Simulation summary

DFT (PBE) predicts that Ca$_{2}$CdZnO$_{4}$ (P4/mmm, tetragonal) has a cell volume of 105.0 Å³ and a number of formula units Z of 1.

r²SCAN+SOC gives Zr$_{4}$LiZn$_{3}$ (P4/mmm, tetragonal) a cell volume (Z = 1) of 147.9 Å³.

MACE-MPA-0 (machine-learned potential) gives Hf3ZrC2N2 (Pm) a cell volume of 96.90 Å³ and a number of formula units Z of 1.

DFT-LDA gives AuIn$_{2}$Sn$_{2}$Sb (R$\bar{3}$m, rhombohedral) a cell volume (hexagonal axes) of 438.5 Å³ and a number of formula units Z of 3.

r2SCAN meta-GGA gives Fe$_{3}$PtPdNi$_{7}$ (Pmmm, orthorhombic) a cell volume of 141.2 Å³, a number of atoms in the cell of 12 and a volume per atom of 11.77 Å³.

r2SCAN meta-GGA gives Y$_{5}$Sn$_{4}$ (P6$_{3}$/mcm, hexagonal) a cell volume of 497.3 Å³ and a number of atoms in the cell of 18.

DFT (PBEsol) predicts that CSi$_{5}$ (R32, rhombohedral) has a cell volume (hexagonal axes) of 579.0 Å³ and a number of atoms in the cell of 36.

DFT (PBE) predicts that HgZnS$_{2}$ (P3m1, trigonal) has a cell volume (4 atoms) of 94.06 Å³.

r²SCAN+rVV10 predicts that Ba(OH)I (Pnma) has a cell volume of 393.4 Å³ and a number of atoms in the cell of 16.

DFT (PBE) predicts that LiIr$_{2}$Al (Fm$\bar{3}$m, cubic) has a cell volume of 207.8 Å³ and a number of formula units Z of 4.

PET-OMat-S (machine-learned potential) gives Sr$_{2}$Pd$_{2}$Al (Fdd2, orthorhombic) a cell volume (40 atoms) of 1006 Å³ and a volume per atom of 25.15 Å³.

r²SCAN+rVV10 gives BaPaW$_{2}$N$_{6}$ (Cmcm, orthorhombic) a cell volume of 614.4 Å³ and a number of formula units Z of 4.

GFN1-xTB (tight binding) predicts that WMoS4 (P-6m2) (remark: doubtful: it relaxed to a cell whose proportions differ from the given one's by over 8%) has a cell volume of 103.8 Å³ and a number of formula units Z of 1.

MACE-MPA-0 (machine-learned potential) gives delafossite InCuO$_{2}$ (R$\bar{3}$m, rhombohedral) a cell volume (hexagonal axes, Z = 3) of 172.8 Å³.

PBE+U gives Fe$_{3}$NiP$_{4}$O$_{16}$ (Pm, monoclinic) a cell volume of 284.2 Å³, a number of atoms in the cell of 24 and a volume per atom of 11.84 Å³.

DFT (PBEsol) predicts that Sr$_{2}$HfPbO$_{6}$ (C2/m, monoclinic) has a cell volume (20 atoms) of 280.9 Å³.

r2SCAN meta-GGA gives LaGeTaO$_{6}$ (P312, trigonal) a cell volume (Z = 1) of 119.2 Å³ and a volume per atom of 13.25 Å³.

MACE-MPA-0 (machine-learned potential) predicts that KLiZnO$_{2}$ (C2/m, monoclinic) has a cell volume (20 atoms) of 268.9 Å³.

DFT (PBEsol) predicts that Pt$_{2}$CuAg (R$\bar{3}$m, rhombohedral) has a cell volume (hexagonal axes) of 174.1 Å³ and a number of formula units Z of 3.

r2SCAN meta-GGA gives Er$_{3}$PdSn$_{3}$ (C2/m, monoclinic) a cell volume (Z = 4) of 686.3 Å³.

PBEsol+D3 predicts that C15 CaAl2 (Fd-3m) has a cell volume of 492.2 Å³ and a number of atoms in the cell of 24.

DFT (PBE) predicts that Cu$_{2}$InAlO$_{4}$ (P$\bar{3}$m1, trigonal) has a cell volume (8 atoms) of 97.77 Å³.

SevenNet-0+D3(BJ) (machine-learned potential) predicts that La$_{4}$LiGaO$_{8}$ (C2/m, monoclinic) has a cell volume of 373.9 Å³ and a number of formula units Z of 2.

BEEF-vdW predicts that HfZrTiSSe$_{5}$ (P1, triclinic) has a cell volume (Z = 1) of 234.6 Å³.